DFT results

Task: estimate the DFT (r2SCAN) result for ZrCu2Zn (Fm-3m).
Answer: unit cell volume (Z = 4) 233.8 Å³

Task: estimate the DFT (r2SCAN) result for W4Cr (R-3m).
Answer: unit cell volume (hexagonal axes) 224.0 Å³, number of formula units Z 3 and volume per atom 14.94 Å³